Within r2SCAN+rVV10, Tl3Nd2SmSe6 (C2/m) is found to have a unit cell volume (Z = 2) of 722.4 Å³.

Within r2SCAN, Pb6Sn2Te3SSe4 (Cm, #8) is found to have a unit-cell volume (32 atoms) of 987.7 Å³.

BaMnF4 (barium manganese fluoride) (Cmc21, #36) was studied in PBEsol, at 300 K with vibrations, on the crystal relaxed again in that, where its volume of the conventional unit cell equals 380.4 Å³, its number of formula units Z equals 4 and its volume per atom equals 15.85 Å³.

Within BLYP, tetragonal BTO is found to have a volume of the unit cell of 71.17 Å³ and a number of formula units Z of 1.